First-principles data

- La18Ni12O41 in Cm: r2SCAN unit cell volume (142 atoms) 1816 Å³
- TaNi5 in C2/m: r²SCAN+rVV10 unit cell volume 136.5 Å³, number of formula units Z 2
- Fr2MoCuI6 in Fm-3m: r²SCAN+rVV10 (remark: not the ground state) unit cell volume (40 atoms) 1486 Å³
- GeSeTe in I2_12_12_1: HSE06 unit cell volume (Z = 4) 391.0 Å³
- SnPt2STe3Se2 in Cm: rVV10 (remark: doubtful: it relaxed to a cell whose proportions differ from the given one's by over 8%) unit cell volume (Z = 2) 459.1 Å³, volume per atom 25.51 Å³
- Mg2OS in Pmmn: mBEEF unit cell volume 109.8 Å³, number of formula units Z 2
- EuNi5 in P6/mmm: r2SCAN unit cell volume (6 atoms) 82.02 Å³
- IrBO3 in R-3c: r²SCAN+U unit cell volume (hexagonal axes, 30 atoms) 276.3 Å³
- Zn2SSe in P-4m2: PBEsol unit cell volume 83.11 Å³, number of formula units Z 1
- SrPO3F (strontium monofluorophosphate) in P2_1/c: r2SCAN unit cell volume 327.1 Å³, number of formula units Z 4
- KBOS in C2: PBE unit cell volume (24 atoms) 569.5 Å³
- GdTa7O19 in P-6c2: r2SCAN unit cell volume (Z = 2) 667.4 Å³, volume per atom 12.36 Å³
- Cu2PbTe3 in Cm: PET-MAD-S 1.6 (machine-learned potential) unit cell volume (12 atoms) 359.7 Å³
- CdO (cadmium monoxide) in Fm-3m: LDA unit cell volume (8 atoms) 100.9 Å³
- TiNF (titanium nitride fluoride) in Pmmn: rev-vdW-DF2 unit cell volume 70.14 Å³, number of formula units Z 2, volume per atom 11.69 Å³
- NiAu4S3 in C2/c: r2SCAN unit cell volume (Z = 8) 1335 Å³, volume per atom 20.86 Å³
- ZrCu6Si2 in P4/mmm: r²SCAN+rVV10 unit cell volume 116.3 Å³, number of atoms in the cell 9, volume per atom 12.92 Å³
- CSb3 in P321: r²SCAN+rVV10 unit cell volume 626.2 Å³, number of formula units Z 6
- InGa5Sb3As3 in P3m1: PBEsol unit cell volume (Z = 1) 318.2 Å³
- cubic boron monoarsenide in F-43m: SevenNet-l3i5 (machine-learned potential) unit cell volume 112.0 Å³, number of formula units Z 4, volume per atom 14.00 Å³
- ZrNbIr2Sn2 in R3m: r2SCAN unit cell volume (hexagonal axes, 18 atoms) 371.5 Å³
- Ga3PAsSb in Imm2: PBE unit cell volume (Z = 2) 296.1 Å³, volume per atom 24.67 Å³
- BeP2 in C2/c: r2SCAN unit cell volume 758.1 Å³, number of atoms in the cell 48
- NaGaO2 (sodium metagallate) in P3m1: LDA unit cell volume (Z = 1) 50.63 Å³, volume per atom 12.66 Å³